Y4AsP3 [No. 221] by PET-OMAD-S (machine-learned potential) → cell volume V 179.6 Å³, number of formula units Z 1, volume per atom 22.45 Å³
ordered Na0.5Li0.5Sr3IrO6 [No. 155] by DFT-PBEsol → volume of the unit cell (hexagonal axes, 66 atoms) 895.2 Å³, volume per atom 13.56 Å³
sodium silver lithium sulfide (NaAg3Li4S4) [No. 215] by MACE-MPA-0 (machine-learned potential) → unit cell volume (12 atoms) 224.9 Å³
TiZrBSe [No. 187] by DFT-PBEsol → conventional cell volume (Z = 2) 123.6 Å³
Ta2CrRu intermetallic [No. 123] by vdW-DF → cell volume V (Z = 1) 63.16 Å³, volume per atom 15.79 Å³
LiRhAl2 intermetallic [No. 225] by PET-OMat-S (machine-learned potential) → volume of the conventional unit cell 219.3 Å³, number of atoms in the cell 16
LiAsBr4 [No. 166] by PBE+D3(BJ) → cell volume V (hexagonal axes, Z = 3) 431.9 Å³
strontium hafnium tin oxide (Sr2HfSnO6) [No. 225] by DFT-PBE → volume of the unit cell 560.7 Å³, number of formula units Z 4, volume per atom 14.02 Å³
tetragonal AgCs2F4 by DFT (LDA) → cell volume V 269.3 Å³, number of formula units Z 2, volume per atom 19.24 Å³
calcium fluoride (CaF2) [No. 225] by optB88-vdW → cell volume V (12 atoms) 164.9 Å³
NbWMo2Se8 [P3m1] by GFN1-xTB (tight binding) → unit cell volume 228.2 Å³, number of formula units Z 1
Ru2RhNi intermetallic [No. 47] by PET-OMat-S (machine-learned potential) → unit-cell volume 52.70 Å³, number of formula units Z 1
aluminum titanium nitride (AlTiN) [No. 160] by DFT-r2SCAN → conventional cell volume (hexagonal axes) 454.7 Å³, number of atoms in the cell 36, volume per atom 12.63 Å³
TaWTi2 intermetallic [No. 225] by DFT-PBEsol → cell volume V 258.0 Å³, number of atoms in the cell 16, volume per atom 16.13 Å³
ordered LiMgSb0.5As0.5 [No. 99] by PET-OMat-S (machine-learned potential) → unit cell volume (6 atoms) 134.7 Å³
nickel germanide (Ni2Ge) [No. 194] by DFT-PBEsol → unit-cell volume (Z = 2) 69.64 Å³